First-principles data

At the Stillinger-Weber (force field) level, Zn$_3$S$_2$Se (space group P3m1, No. 156) (+1.5% isotropic strain within the (0001) plane) shows an energy difference ΔE with respect to the unstrained lattice of 3.803 meV atom⁻¹ and a mean in-plane stress σ$_∥$ (positive = tensile) of 1.951 GPa.
According to GAM, Hg$_3$TeSe$_2$ (space group Cmc2$_1$, No. 36) (uniaxially strained by -3% along [001]) has an energy difference ΔE with respect to the unstrained lattice of 4.901 meV atom⁻¹ and a uniaxial stress σ (positive in tension) of -1.400 GPa.
According to r2SCAN+SOC, Sr4HfPbO8 (space group P2/m) (+2.25% shear strain between [001] and [010]) has an energy difference ΔE with respect to the unstrained lattice of 1.534 meV atom⁻¹ and a stress in shear of 1.434 GPa.
According to optPBE-vdW, Cu2Sc2STe3 (space group C2) (+1.5% biaxial strain in the (100) plane) has an energy difference ΔE with respect to the unstrained lattice of 2.529 meV atom⁻¹ and a mean in-plane stress σ$_∥$ (positive = tensile) of 1.167 GPa.
At the DFT (PBEsol) level, alpha-B (space group R-3m) (+2.4% biaxial strain in the (0001) plane, other dimensions held) shows an energy difference ΔE with respect to the unstrained lattice of 14.02 meV atom⁻¹ and a mean in-plane stress σ$_∥$ (positive = tensile) of 12.32 GPa.
At the MACE-MPA-0+D3(BJ) (machine-learned potential) level, K$_2$NaGeOF$_5$ (space group I4mm, No. 107) (+1.5% isotropic strain within the (110) plane) shows an energy difference ΔE with respect to the unstrained lattice of 1.690 meV atom⁻¹ and a mean in-plane stress σ$_∥$ (positive = tensile) of 1.203 GPa.
According to PET-OMat-S (machine-learned potential), intermetallic FeCo$_2$Ga$_4$ (space group I4/mmm, No. 139) (+1.2% isotropic strain within the (001) plane) has an energy difference ΔE with respect to the unstrained lattice of 2.366 meV atom⁻¹ and a mean in-plane stress σ$_∥$ (positive = tensile) of 2.381 GPa.
At the PET-OMat-S (machine-learned potential) level, half-Heusler TiPtGe (space group F$\bar{4}$3m, No. 216) (uniaxially strained by +1% along [001]) shows an energy difference ΔE with respect to the unstrained lattice of 0.534 meV atom⁻¹ and a uniaxial stress σ (positive in tension) of 0.987 GPa.
According to r2SCAN+rVV10, intermetallic NbCoCu$_4$ (space group F$\bar{4}$3m, No. 216) (-3% isotropic strain within the (001) plane) has an energy difference ΔE with respect to the unstrained lattice of 26.03 meV atom⁻¹ and a mean in-plane stress σ$_∥$ (positive = tensile) of -12.04 GPa.
At the DFT (r2SCAN) level, indium aluminum nitride (In$_2$AlN$_3$) (space group I$\bar{4}$m2, No. 119) (-0.75% isotropic strain within the (001) plane) shows an energy difference ΔE with respect to the unstrained lattice of 0.980 meV atom⁻¹ and a mean in-plane stress σ$_∥$ (positive = tensile) of -1.398 GPa.
At the PET-OMat-S (machine-learned potential) level, a sheet of InSiTe3 (+1.5% biaxial strain in its plane) shows an energy difference ΔE with respect to the unstrained lattice of 3.540 meV atom⁻¹ and a mean in-plane 2D stress (positive = tensile) of 0.829 N/m.
According to DFT (LDA), Ca$_6$S$_5$Se (space group C2/m, No. 12) (uniaxially strained by -3% along [100]) has an energy difference ΔE with respect to the unstrained lattice of 6.247 meV atom⁻¹ and a uniaxial stress σ (positive in tension) of -2.960 GPa.